Ca3BN2Br3 (space group R32, rhombohedral); r²SCAN; cell volume (hexagonal axes, 108 atoms) 2673 Å³
Y8MoSi7O28 (space group Cm, monoclinic); r2SCAN0; unit-cell volume (88 atoms) 1155 Å³; volume per atom 13.13 Å³
Y2WN4 (space group Pnma, orthorhombic); r²SCAN; volume of the conventional unit cell 392.0 Å³; number of formula units Z 4
CaSnTeO6 (space group P312); GGA-PBEsol; volume of the unit cell (9 atoms) 121.4 Å³
CrPSe4 (space group P-1); r2SCAN+rVV10; volume of the unit cell (Z = 2) 301.0 Å³
AlIn2GaN4 (space group I-4, tetragonal); GFN1-xTB (tight binding); unit cell volume (16 atoms) 234.6 Å³; volume per atom 14.67 Å³
BaCaPd4As4 (space group I4/mmm, tetragonal); r²SCAN; volume of the conventional unit cell 413.3 Å³; number of formula units Z 2
Hf3Ge (space group P4_2/n, tetragonal); r²SCAN; cell volume 647.7 Å³; number of atoms in the cell 32; volume per atom 20.24 Å³
B3P2N (space group Cmc2_1, orthorhombic); PET-OMAD-S (machine-learned potential); volume of the unit cell 226.2 Å³; number of atoms in the cell 24
GaB (space group R3m, rhombohedral); r²SCAN; unit cell volume (hexagonal axes, Z = 6) 144.6 Å³; volume per atom 12.05 Å³
SrIr2O5 (space group P4_2/mnm, tetragonal); r2SCAN+rVV10; unit cell volume (Z = 4) 390.4 Å³; volume per atom 12.20 Å³
Be2NiN2 (space group P-3m1, trigonal); GGA-PBE; cell volume V (10 atoms) 78.70 Å³; volume per atom 7.870 Å³
Ga2PSb (space group Cm, monoclinic); HSE; unit-cell volume 389.0 Å³; number of atoms in the cell 16
B1 rubidium chloride; PET-OMAD-S (machine-learned potential); unit cell volume (Z = 4) 280.1 Å³
In2PoSe2 (space group R3m, rhombohedral); r2SCAN+rVV10; unit cell volume (hexagonal axes) 450.2 Å³; number of atoms in the cell 15
Co6CuAg (space group Pmm2); r²SCAN; volume of the conventional unit cell 93.93 Å³; number of formula units Z 1; volume per atom 11.74 Å³
SiSn (space group Fm-3m, cubic); GGA-PBE; unit cell volume 180.7 Å³; number of formula units Z 4
Cd2Ga2O5 (space group R3m, rhombohedral); PET-OMat-S (machine-learned potential); unit-cell volume (hexagonal axes) 355.5 Å³; number of formula units Z 3
Ba3Bi2 (space group P-3m1, trigonal); PET-OMAD-S (machine-learned potential); conventional cell volume (Z = 1) 225.3 Å³; volume per atom 45.06 Å³
Hg2SSe (space group Cm, monoclinic); r²SCAN; conventional cell volume 669.9 Å³; number of atoms in the cell 24
TaAg3 (space group Pm-3m, cubic); EAM (force field); conventional cell volume 68.38 Å³; number of formula units Z 1
YAgTe2 (space group P3m1, trigonal); r2SCAN+rVV10; unit cell volume 125.3 Å³; number of atoms in the cell 4; volume per atom 31.33 Å³
InSc2N3 (space group C2/m, monoclinic); GGA-PBE; unit cell volume 336.6 Å³; number of atoms in the cell 24
Ge2Si9C (space group P3m1, trigonal); GFN1-xTB (tight binding); unit-cell volume 245.4 Å³; number of atoms in the cell 12; volume per atom 20.45 Å³
MoSTe (space group P-6m2, hexagonal); r2SCAN+rVV10; unit cell volume 129.5 Å³; number of formula units Z 2; volume per atom 21.58 Å³
cubic boron arsenide; r²SCAN; unit-cell volume 109.6 Å³; number of formula units Z 4
PtSiGe (space group P4/nmm, tetragonal); GGA-PBEsol; unit cell volume 101.7 Å³; number of formula units Z 2
Ba5V5O14 (space group P-3m1, trigonal); PET-OMat-S (machine-learned potential); cell volume V 365.0 Å³; number of formula units Z 1
LaCoGeN (space group P4/nmm); r²SCAN; unit cell volume 126.9 Å³; number of atoms in the cell 8; volume per atom 15.86 Å³
Mg2HgS3 (space group Fdd2); r2SCAN+rVV10; unit cell volume (Z = 16) 2243 Å³; volume per atom 23.36 Å³
Mo6NiGa (space group Pm-3, cubic); r²SCAN; unit cell volume 118.2 Å³; number of atoms in the cell 8
MgZnO2 (space group R-3m, rhombohedral); GGA-PBEsol; unit cell volume (hexagonal axes, 12 atoms) 114.5 Å³